DFT results

Formula; Symmetry; Functional; Remark; Result
Ge3SiTa4Zr4; Amm2; GGA-PBEsol; doubtful: it relaxed to a cell whose proportions differ from the given one's by over 8%; "cell volume 434.1 Å³; number of formula units Z 2"
Al5N6TlZr12; P-62m; GGA-PBEsol; -; "cell volume 390.8 Å³; number of formula units Z 1"
CsFeScSe3; Cmcm; r2SCAN+rVV10; -; "cell volume (Z = 4) 655.7 Å³; volume per atom 27.32 Å³"
Ba2FO3Sc; P4/nmm; r2SCAN+D3(BJ); -; "cell volume 231.7 Å³; number of atoms in the cell 14; volume per atom 16.55 Å³"
Cu5W; R-3c; MACE-MPA-0 (machine-learned potential); -; cell volume (hexagonal axes, Z = 6) 454.1 Å³
Al14CuNi18Zr6; Pm-3; r²SCAN; -; "cell volume 523.4 Å³; number of formula units Z 1"
Al12Nb; Im-3; GGA-PBE; -; "cell volume 450.6 Å³; number of formula units Z 2; volume per atom 17.33 Å³"
rock-salt InP; Fm-3m; PET-MAD-S 1.6 (machine-learned potential); -; "cell volume 165.6 Å³; number of formula units Z 4; volume per atom 20.70 Å³"
Se2Si; P2_1/c; r2SCAN+rVV10; -; cell volume (12 atoms) 319.0 Å³
kagome FeGe; -; MACE-MPA-0 (a learned potential that was trained on PBE), at its own relaxed structure and not DFT's; -; "cell volume 85.14 Å³; number of formula units Z 3"
GePb3SSe2Te; C2/m; r²SCAN; -; cell volume (32 atoms) 900.0 Å³
Ag3Y2; I4/mmm; LDA; -; "cell volume 204.6 Å³; number of formula units Z 2"